We ran r²SCAN on hexagonal H<sub>2</sub>LaPd<sub>2</sub> (P6/mmm) and found that its formation energy is -0.60 eV/atom.

Experiment gives CuI (F-43m) a formation enthalpy of -68.2 kJ/mol (298 K). When rhombohedral copper iodide (CuI) (R-3m) is calculated with r²SCAN+D4, the formation energy is -0.12 eV/atom.

When hexagonal BeHfSi (P6<sub>3</sub>/mmc) is calculated with r²SCAN+rVV10, the formation energy is -0.70 eV/atom.

When Be2SeS (I-42d) is calculated with HSE, the formation energy is -1.06 eV/atom.

When tetragonal Ge<sub>3</sub>Si (P-4m2) is calculated with MS2, the formation energy is 0.03 eV/atom.

In experiments on BiF3 (phase not stated), the formation enthalpy is -900 kJ/mol (298 K). We ran r²SCAN on orthorhombic bismuth trifluoride (BiF<sub>3</sub>) (Pmmn) and found that its formation energy is -2.53 eV/atom.

We ran r²SCAN on Ag6Si2O7 (P2/c) and found that its formation energy is -1.29 eV/atom.

We ran r²SCAN+rVV10 on orthorhombic AgCNO (Cmcm) and found that its formation energy is 0.37 eV/atom.

We ran r²SCAN+rVV10 on CeSnCl6 (P-31c) and found that its formation energy is -1.86 eV/atom.

We ran PET-OMat-S (machine-learned potential) on MoCoAgCu (F-43m) and found that its formation energy is 0.41 eV/atom.

We ran GGA-PBEsol on Ta2RhAl5 (P4/mmm) and found that its formation energy is -0.26 eV/atom.

When tetragonal Hg<sub>2</sub>Na<sub>3</sub>Pb<sub>2</sub>Tm (P4/mmm) is calculated with GGA-PBEsol, the formation energy is -0.25 eV/atom.

We ran r²SCAN+rVV10 on tetragonal Ba<sub>2</sub>BiCuSe<sub>4</sub> (I-42d) and found that its formation energy is -1.23 eV/atom.

We ran r²SCAN on monoclinic FeGaMgTe<sub>4</sub> (Pm) and found that its formation energy is -0.39 eV/atom.

When Li2S (Fm-3m) is measured, the formation enthalpy is -441 kJ/mol (298 K). When antifluorite Li2S (Fm-3m) is calculated with r²SCAN, the formation energy is -1.51 eV/atom.

When CuRhSe2 (P-3m1) is calculated with r²SCAN+rVV10, the formation energy is -0.32 eV/atom.

In experiments on BiSe (P-3m1), the formation enthalpy is -46.1 kJ/mol (298.15 K). We ran r²SCAN+rVV10 on tetragonal bismuth monoselenide (BiSe) (I-4) and found that its formation energy is -0.15 eV/atom.

When TiCuAl (Imma) is calculated with r²SCAN, the formation energy is -0.39 eV/atom.

We ran r²SCAN+rVV10 on Li4MoO5 (I4) and found that its formation energy is -2.30 eV/atom.

We ran r²SCAN+rVV10 on Mg2Cd2Nb2O9 (P-3c1) and found that its formation energy is -2.53 eV/atom.

We ran GGA-PBEsol on orthorhombic BC<sub>2</sub>MoTa<sub>2</sub> (Cmcm) and found that its formation energy is -0.68 eV/atom.

We ran r²SCAN+rVV10 on rhombohedral cesium nonachlorodibismuthate (Cs<sub>3</sub>Bi<sub>2</sub>Cl<sub>9</sub>) (R3m) and found that its formation energy is -1.79 eV/atom.

We ran PET-OMat-S+D3(BJ) (machine-learned potential) on orthorhombic Al<sub>2</sub>GaN<sub>3</sub> (Immm) and found that its formation energy is -1.00 eV/atom.

When tetragonal Al<sub>2</sub>MgTe<sub>4</sub> (I-4) is calculated with HSEsol, the formation energy is -0.70 eV/atom.

When orthorhombic Ge<sub>2</sub>Nb<sub>2</sub>Ti (Pmc2<sub>1</sub>) is calculated with r²SCAN, the formation energy is -0.61 eV/atom.

When KZnN (I4/mmm) is calculated with r²SCAN, the formation energy is -0.10 eV/atom.

Measurements on CaTiO3 (Pnma) find a formation enthalpy of -1660.6 kJ/mol, or -3.4422 eV/atom (298 K). We ran r²SCAN+U on orthorhombic perovskite calcium titanate and found that its formation energy is -3.46 eV/atom.

We ran r²SCAN on Heusler Ni2ZrIn (Fm-3m) and found that its formation energy is -0.44 eV/atom.

We ran GGA-PBEsol on hexagonal N<sub>2</sub>RuV (P-6m2) and found that its formation energy is -0.29 eV/atom.

We ran r²SCAN+rVV10 on Sb2Te2Se (P21/m) and found that its formation energy is -0.17 eV/atom.

When trigonal Fe<sub>5</sub>Pd (P-3m1) is calculated with r²SCAN (remark: not the ground state; doubtful: it includes the strain energy of another functional's geometry), the formation energy is 0.15 eV/atom.

Experiment gives CaCN2 (R-3m) a formation enthalpy of -85 kcal/mol (298 K). We ran GGA-PBEsol on rhombohedral calcium cyanamide (CaCN<sub>2</sub>) (R-3m) and found that its formation energy is -0.95 eV/atom.